{"compound": "Sr6CeO8", "space_group": "Fm-3m", "method": "r2SCAN meta-GGA", "average Bader volume per Sr atom [Å^3]": 17.7, "average Bader volume per Ce atom [Å^3]": 15.4, "average Bader volume per O atom [Å^3]": 18.4}
{"compound": "Cr2FeIr3", "space_group": "Cmmm", "method": "r2SCAN meta-GGA", "average Bader volume per Cr atom [Å^3]": 9.3, "average Bader volume per Fe atom [Å^3]": 9.9, "average Bader volume per Ir atom [Å^3]": 17.3}
{"compound": "PdNiFe", "space_group": "C2/m", "method": "r2SCAN meta-GGA", "average Bader volume per Fe atom [Å^3]": 10.7, "average Bader volume per Ni atom [Å^3]": 11.6, "average Bader volume per Pd atom [Å^3]": 15.6}
{"compound": "GaIn2Ca2", "space_group": "C2/m", "method": "r2SCAN meta-GGA", "average Bader volume per Ca atom [Å^3]": 16.0, "average Bader volume per In atom [Å^3]": 36.9, "average Bader volume per Ga atom [Å^3]": 28.1}
{"compound": "Zn3LiF8", "space_group": "Cm", "method": "r2SCAN meta-GGA", "average Bader volume per Li atom [Å^3]": 3.2, "average Bader volume per Zn atom [Å^3]": 8.2, "average Bader volume per F atom [Å^3]": 14.8}
{"compound": "Hf2O(PO4)2", "space_group": "Cmce", "method": "r2SCAN meta-GGA", "average Bader volume per Hf atom [Å^3]": 9.8, "average Bader volume per P atom [Å^3]": 2.8, "average Bader volume per O atom [Å^3]": 15.6}
{"compound": "CuNi", "space_group": "Pmmn", "method": "r2SCAN meta-GGA", "average Bader volume per Ni atom [Å^3]": 10.9, "average Bader volume per Cu atom [Å^3]": 10.9}
{"compound": "CoNiSi4", "space_group": "P4/mmm", "method": "r2SCAN meta-GGA", "average Bader volume per Co atom [Å^3]": 13.2, "average Bader volume per Ni atom [Å^3]": 13.5, "average Bader volume per Si atom [Å^3]": 12.3}
{"compound": "Ir12Fe3V", "space_group": "P4/mmm", "method": "r2SCAN meta-GGA", "average Bader volume per V atom [Å^3]": 8.3, "average Bader volume per Fe atom [Å^3]": 9.0, "average Bader volume per Ir atom [Å^3]": 15.5}
{"compound": "AgPdMgBa", "space_group": "R3m", "method": "r2SCAN meta-GGA", "average Bader volume per Ba atom [Å^3]": 30.8, "average Bader volume per Mg atom [Å^3]": 9.3, "average Bader volume per Pd atom [Å^3]": 34.6, "average Bader volume per Ag atom [Å^3]": 32.3}
{"compound": "NbP3O9", "space_group": "Cc", "method": "r2SCAN meta-GGA", "average Bader volume per Nb atom [Å^3]": 12.9, "average Bader volume per P atom [Å^3]": 2.9, "average Bader volume per O atom [Å^3]": 16.7}
{"compound": "Te2SO7", "space_group": "Pmn2_1", "method": "r2SCAN+rVV10", "average Bader volume per Te atom [Å^3]": 15.0, "average Bader volume per S atom [Å^3]": 3.6, "average Bader volume per O atom [Å^3]": 14.7}
{"compound": "IrCo2Y6", "space_group": "C2/m", "method": "r2SCAN meta-GGA", "average Bader volume per Y atom [Å^3]": 19.8, "average Bader volume per Co atom [Å^3]": 26.0, "average Bader volume per Ir atom [Å^3]": 40.4}
{"compound": "Ga3Au3Pd", "space_group": "C2/m", "method": "r2SCAN meta-GGA", "average Bader volume per Pd atom [Å^3]": 17.0, "average Bader volume per Au atom [Å^3]": 22.3, "average Bader volume per Ga atom [Å^3]": 14.7}
{"compound": "BiSnIr", "space_group": "F-43m", "method": "r2SCAN meta-GGA", "average Bader volume per Ir atom [Å^3]": 24.2, "average Bader volume per Sn atom [Å^3]": 21.4, "average Bader volume per Bi atom [Å^3]": 24.2}
{"compound": "V4Ru5Ga", "space_group": "P4/mmm", "method": "r2SCAN meta-GGA", "average Bader volume per V atom [Å^3]": 9.2, "average Bader volume per Ru atom [Å^3]": 17.2, "average Bader volume per Ga atom [Å^3]": 11.3}